Computed values

With HSE06 hybrid DFT, we obtain for (C12H14N2)Cl2 (P-1) a calculated minimum direct band gap of 3.32 eV and a calculated band gap with SOC of 3.28 eV.
Calculations on Sr₃Al₂O₆ (P2₁/c, No. 14) with HSE06 hybrid DFT yield a calculated minimum direct band gap of 4.66 eV. When Sr3Al2O6 (Pa-3) is measured, the band gap is 6.3 eV.
Calculations on C₂₂H₃₀CuN₄O₁₄S₂ (P-1, No. 2) with HSE06 hybrid DFT yield a calculated minimum direct band gap of 4.30 eV.
Calculations on BaP₈ (P-1, No. 2) with HSE06 hybrid DFT yield a calculated minimum direct band gap of 1.81 eV and a calculated band gap with SOC of 1.44 eV.
Calculations on RhIrSb₆ (C2/m, No. 12) with HSE06 hybrid DFT yield a calculated minimum direct band gap of 0.22 eV, a calculated band gap with SOC of 0.23 eV and a calculated direct gap E_g,dir with spin-orbit coupling included of 0.23 eV.
With HSE06 hybrid DFT, we obtain for In2TeO6 (P321) a calculated minimum direct band gap of 3.16 eV and a calculated band gap with SOC of 3.17 eV.
Calculations on B3 BeS with r2SCAN0 yield a calculated minimum direct band gap of 7.90 eV.
With HSE06 hybrid DFT, we obtain for C14H16CuF6N8O6S2 (P-1) a calculated minimum direct band gap of 4.07 eV.
With HSE06 hybrid DFT, we obtain for BeI2 (I41/acd) (remark: it relaxed far from the starting structure) a calculated minimum direct band gap of 5.22 eV.
With HSE06+D3, we obtain for kesterite Ag₂ZnSiS₄ a calculated minimum direct band gap of 3.10 eV, a mass per unit volume of 4.51 g/cm3 and a ΔE vs. competing phases of -21 meV per atom. Experimentally, Ag2ZnSiS4 (Pc) has an optical gap of 3.28 eV. Experimentally, Ag2ZnSiS4 (monoclinic, Pc) has a density of 4.366 g/cm³ (calculated from X-ray cell).
Calculations on löllingite-type RuAs₂ (on the r2SCAN structure) with GLLB-SC yield a calculated minimum direct band gap of 1.08 eV.
Calculations on ordered inverse spinel MgGa₂O₄ (P4₁22, No. 91) with GW (G0W0 from r2SCAN) yield a calculated minimum direct band gap of 5.83 eV, a VBM quasiparticle weight Z of 0.79, a QP weight at the CBM of 0.85, a calculated band gap with SOC of 5.67 eV and a calculated direct gap E_g,dir with spin-orbit coupling included of 5.82 eV.
With HSE06 hybrid DFT, we obtain for NaSnP (P-3m1, No. 164) a calculated minimum direct band gap of 1.82 eV.
With HSE06 hybrid DFT, we obtain for Fe₂HBr₆ (P-1, No. 2) a calculated minimum direct band gap of 2.13 eV.
With HSE06 hybrid DFT, we obtain for K₂FePu₃O₁₂ (C2/m, No. 12) a calculated minimum direct band gap of 2.07 eV.
Calculations on Ba₃(BO₃)As (P6₃/mmc, No. 194) with GW (G0W0 from r2SCAN) yield a calculated minimum direct band gap of 3.03 eV, a VBM quasiparticle weight Z of 0.77, a QP weight at the CBM of 0.81, a calculated band gap with SOC of 2.96 eV and a calculated direct gap E_g,dir with spin-orbit coupling included of 3.02 eV.
Calculations on LiGaP₂Se₆ (P-31c, No. 163) with HSE06 hybrid DFT yield a calculated minimum direct band gap of 2.00 eV and a calculated band gap with SOC of 1.80 eV.
Calculations on TlCaSeI (R3m, No. 160) with HSE06 hybrid DFT yield a calculated minimum direct band gap of 3.11 eV, a calculated band gap with SOC of 2.47 eV and a calculated direct gap E_g,dir with spin-orbit coupling included of 2.87 eV.
Calculations on LiV₄O₁₀ (P1, No. 1) with HSE06 hybrid DFT yield a calculated minimum direct band gap of 2.19 eV.
Calculations on Li₃Ta₂NbIr₃Ga₃ (P3m1, No. 156) with r2SCAN meta-GGA yield a calculated minimum direct band gap of 1.27 eV and a calculated band gap with SOC of 0.87 eV.
Calculations on Ag2GeTeSe2 (Cmc21) with r2SCAN meta-GGA yield a calculated minimum direct band gap of 0.41 eV.
With HSE06 hybrid DFT, we obtain for MnZrNbO₆ (P4₂nm, No. 102) a calculated minimum direct band gap of 2.89 eV.
Calculations on LiIO₃ (Pna2₁, No. 33) with HSE06 hybrid DFT yield a calculated minimum direct band gap of 5.32 eV.
With HSE06 hybrid DFT, we obtain for C₁₄H₁₆N₈O₄Pt (P-1, No. 2) a calculated minimum direct band gap of 3.38 eV, a calculated band gap with SOC of 3.42 eV and a calculated direct gap E_g,dir with spin-orbit coupling included of 3.42 eV.